DFT results

Q: What does r2SCAN meta-GGA give for CaVO₂ (space group R3̄m)?
A: The mean local plus induced spin moment per V atom is 2.79 μB.

Task: estimate the r2SCAN meta-GGA result for ScCo₄Au (space group F4̄3m).
Answer: formation enthalpy -0.18 eV/atom

Q: What does r2SCAN meta-GGA give for LaYS2 (space group P4/mmm)?
A: The density of states at the Fermi level is 0.54 per eV per atom.

Q: What does HSE06 hybrid DFT give for O vacancy in Na3VO4·3H2O (space group R3) (site 3a at 0 0 0.81) (remark: further charges may be stable)?
A: The (+1/0) CTL below the CBM is 1.99 eV.

Task: estimate the r²SCAN+rVV10 result for cubic GaP(110) on a rhombohedral CaCN₂(011̄2) substrate.
Answer: work of separation per unit area 1.04 J m-2, minimum atom–atom distance between film and substrate 2.20 Å and interfacial dipole 2.45 eV

Task: estimate the HSE06 hybrid DFT result for Al at the Mg position (Al_Mg) in MgGeN₂ (magnesium germanium nitride) (space group Cm) (Wyckoff position 2a (0, 0, 0)).
Answer: (+1/0) CTL above the VBM 2.72 eV and (+1/0) CTL below the CBM 0.04 eV

Q: What does r2SCAN meta-GGA give for Ti₂TaPd₈ (space group C2/m)?
A: The R(450 nm) is 54 %, the R(550 nm) is 55 %, the R(633 nm) is 55 % and the R(650 nm) is 54 %.

Q: What does r2SCAN meta-GGA give for Y₂CoZn (space group Amm2)?
A: The orbital-resolved DOS at E_F for Y 4d (eV⁻¹ per Y atom) is 0.78, the orbital-resolved DOS at E_F for Co 3d (eV⁻¹ per Co atom) is 0.44 and the orbital-resolved DOS at E_F for Zn 3d (eV⁻¹ per Zn atom) is 0.010.

Q: What does r2SCAN meta-GGA give for GaAlO₃ (space group R32)?
A: The (s11 + s12) at T = 0 K is 1.85 1/TPa, the s13(0 K) is -0.55 1/TPa and the s33(0 K) is 2.68 1/TPa.

Q: What does r2SCAN meta-GGA give for TaNbNiP (space group P21/m)?
A: The density of states at the Fermi level is 0.49 per eV per atom.

Task: estimate the r2SCAN meta-GGA result for SrPbTi₂O₆ (space group P4/mmm).
Answer: bulk modulus 192 GPa

Task: estimate the r²SCAN+rVV10 and r²SCAN result for ZrP₂S₆ (space group Fdd2).
Answer: centre wavenumber of the strongest Raman band 389 cm⁻¹, area percentage of the strongest Raman peak 30, Raman efficiency (strongest line) 950 ×10⁻⁹ per cm per sr, Raman scattering efficiency dS/dΩ summed over all modes 3200 ×10⁻⁹ per cm per sr and Tr(ε_∞)/3 4.95

Q: What does HSE06 + SOC give for the junction between GaN and Al₀.₇₅In₀.₂₅N grown on ZnO(0001)?
A: The calculated band gap E_g of GaN is 3.036 eV and the calculated band gap E_g of Al0.75In0.25N is 3.556 eV.

Q: What does PET-OMat-S (machine-learned potential) give for InB₃N₄ (space group P4̄3m)?
A: The bulk modulus is 254 GPa.

Task: estimate the r²SCAN with HSE06 band edges result for F at the O position (F_O) in pyrochlore indium digermanate (Wyckoff position 48f (0.42, 0.12, 0.12), at the chemical potential limit most favorable to the defect) (remark: further charges may be stable).
Answer: midgap formation energy -1.20 eV

Task: estimate the r2SCAN meta-GGA result for Fe₉Ge (space group C2/m).
Answer: Bader volume averaged over Fe sites 11.5 Å3 and Bader volume averaged over Ge sites 14.6 Å3